## AgNi (space group Cmmm)
DFT-PBEsol results
unit cell volume (16 atoms): 216.1 Å³

## InTe (space group R3m)
PBE+D4 results
volume of the conventional unit cell (hexagonal axes): 426.5 Å³
number of atoms in the cell: 12

## Sb7Sn (space group R3m)
DFT-PBE results
cell volume V (hexagonal axes, Z = 3): 758.9 Å³

## GeHg4Se8Ti (space group C2)
SevenNet-0 (machine-learned potential) results
unit-cell volume (28 atoms): 808.6 Å³

## CdTe3Zn2 (space group P6_3mc)
DFT-r2SCAN results
volume of the unit cell: 368.9 Å³
number of atoms in the cell: 12

## AuCu3-type In3Y
DFT-PBEsol results
cell volume (4 atoms): 95.26 Å³
volume per atom: 23.81 Å³

## BiIn (space group Pmmn)
DFT (LDA) results
cell volume (Z = 2): 112.8 Å³

## Al2Au (space group I4/mcm)
EAM (force field) results
unit cell volume: 224.7 Å³
number of formula units Z: 4

## CGe2Si3 (space group P-4m2)
DFT-PBEsol results
cell volume V: 203.2 Å³
number of formula units Z: 2

## Al4Co3Ru (space group P4/mmm)
DFT-r2SCAN results
unit cell volume: 94.53 Å³
number of formula units Z: 1
volume per atom: 11.82 Å³

## Hf2N4TiZr (space group Pmmm)
DFT-r2SCAN results
conventional cell volume: 89.92 Å³
number of formula units Z: 1

## wurtzite HgSe
DFT-r2SCAN results
volume of the conventional unit cell: 118.9 Å³
number of atoms in the cell: 4